First-principles data

- VNiPt6 (space group P4/mmm): DFT-r2SCAN convex hull distance ΔE$_{hull}$ 0.0 meV per atom, E$_{coh}$ 5.76 eV/atom, D(E$_F$) 1.00 per eV per atom, unrenormalized Sommerfeld coefficient γ$_0$ 18.80 mJ/(mol K²), density 18.32 g/cm3, ΔE$_f$ with SOC -0.319 eV/atom
- FeIr$_2$ (space group C2/m, no. 12): DFT-r2SCAN convex hull distance ΔE$_{hull}$ 65 meV per atom, E$_{coh}$ 6.38 eV/atom, D(E$_F$) 0.79 per eV per atom, unrenormalized Sommerfeld coefficient γ$_0$ 5.58 mJ/(mol K²), density 17.95 g/cm3, ΔE$_f$ with SOC -0.082 eV/atom